[r²SCAN+rVV10] Cl6KRe (F-43m): Re local moment = 1.24 Bohr magnetons
[DFT (r2SCAN)] ZrTiTaNb (F-43m): Zr local moment = 0.22 Bohr magnetons, Ti local moment = 1.14 Bohr magnetons, Ta local moment = 0.22 Bohr magnetons, Nb local moment = -0.48 Bohr magnetons
[DFT (r2SCAN)] ZrTiIn2 (P4/mmm): Zr local moment = -0.10 Bohr magnetons, Ti local moment = 1.03 Bohr magnetons
[r²SCAN+U] NiRhCm2O6 (P2_1/c): Ni local moment = 1.65 Bohr magnetons, Rh local moment = -0.30 Bohr magnetons, site-projected magnetic moment of curium = 6.30 Bohr magnetons
[DFT (r2SCAN)] Ga3LaMn (I-4m2): Mn local moment = 3.86 Bohr magnetons
[DFT (r2SCAN)] Ti5CrRu4 (P4/mmm): Cr local moment = 2.01 Bohr magnetons
[DFT (r2SCAN)] CoFe2Rh (P4/mmm): Fe local moment = 3.28 Bohr magnetons, Co local moment = 2.01 Bohr magnetons, Rh local moment = 1.04 Bohr magnetons
[r²SCAN+rVV10] C40H24CuN6O6 (P-1): Cu local moment = 0.63 Bohr magnetons